Calculated properties

Within r²SCAN+rVV10, C4H2N3O4Rb (P21/c) is found to have a maximum phonon frequency of 3064 1/cm, a frequency of the highest longitudinal optical (LO) mode at the Γ point of 3064 1/cm, a ⟨ωph⟩ of 812 1/cm, a Debye temperature from the mean lattice vibrational frequency of 1558 K, a widest phononic band gap of 634 1/cm and a phonon zero-point energy EZP of 151.0 meV/atom. A Cl_O center in monoclinic La₂SiO₅ (C2/c, monoclinic) (lattice site 4e (0, 0.25, 0.25), growth environment where the defect forms most readily) was studied in r²SCAN with HSE06 band edges (remark: further charges may be stable), where its charge-state +1 formation energy (EF at the VB maximum) equals -2.33 eV. monoclinic TaOBr₂ (C2/m, monoclinic) was studied in vdW-DF-cx, where its formation energy from the elements equals -1.63 eV/atom. monoclinic WReNb₂Se₈ (Cm, monoclinic) was studied in r²SCAN+rVV10 (remark: doubtful: the average over energy may be far from the value at the Fermi level itself, and can even change the other way), where its density of electronic states g(E) within roughly 0.4 eV on either side of the Fermi level equals 0.332 states/eV per atom.